Computed values

monoclinic HfO<sub>2</sub> (space group P2<sub>1</sub>/c, No. 14), pair made of substitutional scandium on the hafnium site and substitutional zirconium on the hafnium site (ScHf–ZrHf) by PBE0 (remark: the host may rearrange around Sc_Hf(+1)) -> binding energy E<sub>b</sub> for Sc<sub>Hf</sub> (q = +1) + Zr<sub>Hf</sub> (q = 0) → (Sc<sub>Hf</sub>-Zr<sub>Hf</sub>) (q = +1) (positive means attraction) 0.01 eV
sapphire (Al<sub>2</sub>O<sub>3</sub>), pair made of substitutional fluorine on the oxygen site and substitutional titanium on the aluminum site (FO–TiAl) by HSE06 -> binding energy E<sub>b</sub> for Fermi energy at the valence band edge (positive means attraction) -0.52 eV, binding energy E<sub>b</sub> for Fermi energy at mid-gap (positive means attraction) 0.06 eV, binding energy E<sub>b</sub> for Fermi energy at the conduction band edge (positive means attraction) 0.83 eV, binding energy E<sub>b</sub> for neutral pair from neutral constituents (positive means attraction) 2.63 eV
InGaZnO<sub>4</sub> (space group P2/m, No. 10), pair made of substitutional nitrogen on the oxygen site and substitutional tin on the indium site (NO–SnIn), chemically ordered alloy by HSE06 -> binding energy E<sub>b</sub> for Fermi energy at mid-gap (positive means attraction) -0.07 eV, binding energy E<sub>b</sub> for Fermi energy at the conduction band edge (positive means attraction) 0.56 eV, binding energy E<sub>b</sub> for neutral pair from neutral constituents (positive means attraction) 1.42 eV